Calculated properties

Compound; Symmetry; Case; Functional; Result
KAg2; Imma; -; HISS; min. optical phonon freq. at Γ (imag. as negative) 42.49 cm-1
CuAlS2; Pna21; bands: hse06, direction: fastest, kelvin: 500, field: 100, length: 50; ensemble Monte Carlo (on r²SCAN's valleys corrected by HSE06); "average electron transit velocity for the first 50 nm traveled in a 100 kV/cm field at 500 K 1.33 10⁷ cm/s; Monte Carlo electron mobility along the field at 500 K 290 cm2/V·s"
NiPd3Zn; C2/m; -; DFT (r2SCAN); D(EF) 0.53 per eV per atom
(101)-oriented ordered In0.25Ga0.75Se surface; Pnma; -; r²SCAN+rVV10; E_vac − E_VBM 4.47 eV